formula	symmetry	system	theory	remark	result
tetragonal ScNi2Rh intermetallic	P4/mmm, No. 123	-	r²SCAN	-	site-resolved magnetic moment (Sc) -0.10 Bohr magnetons; site-resolved magnetic moment (Ni) 0.57 Bohr magnetons; site-resolved magnetic moment (Rh) 0.29 Bohr magnetons
orthorhombic hafnium cobalt nitride Hf2CoN	Cmcm, No. 63	uniaxially strained by -2.4% along [010]	PBEsol	-	density of states within about 0.2 eV of the Fermi energy 0.695 states/eV per atom; E_strained − E_unstrained 6.572 meV atom⁻¹; uniaxial normal stress (compression negative) -6.338 GPa
tetragonal scandium nickel rhodium germanide ScNiRhGe3	I4/mmm, No. 139	-	r²SCAN	-	ħω_p (intraband, unscreened) 3.70 eV; minimum principal-axis bare plasma energy ħω_p,min 3.25 eV; lowest bulk plasmon energy 17.54 eV; solar absorptivity of the opaque material 43 %; light transmittance τ_v of a 10 nm layer 22 %; energy width ΔE of the hyperbolic window 0.00 eV
orthorhombic Pt3Cu2Au intermetallic	Fddd, No. 70	-	r²SCAN	-	real part of the dielectric function at 633 nm -13; Im(ε) at 633 nm 22
cubic magnesium chromium oxide MgCr2O4	Fd-3m, No. 227	temperature: 300	r²SCAN+U	without scattering by spins	lattice thermal conductivity along the most conductive direction at room temperature (BTE, r2SCAN+U) 58.14 W/(m K); r2SCAN+U BTE mean phonon thermal conductivity at room temperature neglecting phonon-isotope scattering 59.58 W/(m K); lattice thermal conductivity along the a axis at room temperature from the Boltzmann transport equation with r2SCAN+U 58.14 W/(m K); b-axis κ_L at room temperature from the phonon BTE with r2SCAN+U 58.14 W/(m K); c-axis lattice thermal conductivity at room temperature from the Boltzmann transport equation with r2SCAN+U 58.14 W/(m K)
tetragonal Ir2WAl intermetallic	P4/mmm, No. 123	-	r²SCAN	-	B_0 303 GPa
orthorhombic TiW2Pt intermetallic	Ama2, No. 40	-	PET-OMAD-S (machine-learned potential)	-	softest optical mode frequency at q = 0 (negative if unstable) 80.42 1/cm
monoclinic SrRh2Bi2 intermetallic	P21/m, No. 11	-	rev-vdW-DF2	-	density of states within about 0.2 eV of the Fermi energy 0.640 states/eV per atom